Computed values

According to r²SCAN, orthorhombic SrCoGe3 [Cmmm, orthorhombic] has a magnitude of the Co quadrupole coupling constant of 38.8 MHz and a frequency of the uppermost Co NQR line of 7.67 MHz.
According to r2SCAN+rVV10 shifted to the HSE06 gap, triclinic C19H21NO3 [P1, triclinic] has an energy at which direct absorption first reaches 1 per micrometre of 5.07 eV, a theoretical offset of the absorption onset above the band gap of 0.03 eV, an energy at which direct absorption first reaches 10 per micrometre of 5.08 eV, an absorption coefficient at 589 nm from direct transitions of 0.00 per μm and a maximum theoretical PV efficiency for a 0.5-micrometer-thick absorber (direct absorption only) of 0.0 %.